Simulation summary

formula  symmetry  method  result
MgNaRbCl₄  No. 26  r2SCAN  average volume per atom 24.8 Å3/atom
CuY₂Si₃  No. 44  r2SCAN  elastic tensor component C11 148 GPa; elastic tensor component C12 71.3 GPa; elastic tensor component C13 71.0 GPa; elastic tensor component C22 189 GPa; elastic tensor component C23 50.8 GPa; elastic tensor component C33 245 GPa
half-Heusler NiTbSb  No. 216  r2SCAN  m*_DOS (electrons) 2.8 mₑ; NC (300 K) 1.2e+20 cm⁻³; energy separation to the next conduction band 2.35 eV; hole effective mass 0.33 mₑ; DOS effective mass m*_DOS (holes) 1.0 mₑ; effective density of states at the valence band edge at 300 K 2.6e+19 cm⁻³
PtFeLa₂Si₄  No. 38  r2SCAN  d(log moment)/d(log volume) 1.14